| Formula | Space group | Theory | Result |
|---|---|---|---|
| Ba2AgP | R-3m, rhombohedral | vdW-DF3-opt1 | unit cell volume (hexagonal axes) 443.5 Å³; number of atoms in the cell 12 |
| orthorhombic CaTiO3 | - | PBE0 | unit cell volume 221.4 Å³; number of atoms in the cell 20 |
| Sc3CoRu2Ga3 | P-62m | r2SCAN meta-GGA | unit-cell volume 144.5 Å³; number of atoms in the cell 9 |
| Cu2WReO6 | R-3, rhombohedral | r²SCAN+U | cell volume V (hexagonal axes) 320.4 Å³; number of atoms in the cell 30 |
| Al6Si5 | R-3c, rhombohedral | PET-OMat-S (machine-learned potential) | unit-cell volume (hexagonal axes, Z = 6) 1280 Å³ |
| perovskite KZnF3 | - | DFT (PBEsol) | unit cell volume 66.53 Å³; number of atoms in the cell 5 |
| BaGaAlTe4 | P4/nbm, tetragonal | r2SCAN meta-GGA | unit cell volume (Z = 2) 501.9 Å³ |
| SnO2 | P42/nmc | DFT (PBE) | unit cell volume (Z = 2) 71.43 Å³; volume per atom 11.91 Å³ |
| C10H10Br4N2Zn | P21/c, monoclinic | r²SCAN+D3(BJ)-ATM | conventional cell volume 1473 Å³; number of formula units Z 4 |
| Ca3Mg5F16 | P21/c, monoclinic | r²SCAN+rVV10 | volume of the conventional unit cell 565.4 Å³; number of formula units Z 2 |
| Zn2Ga | P-3m1 | r2SCAN meta-GGA | unit cell volume 46.23 Å³; number of formula units Z 1 |
| Li4ZnSeO6 | C2, monoclinic | r2SCAN meta-GGA | unit cell volume (24 atoms) 209.5 Å³ |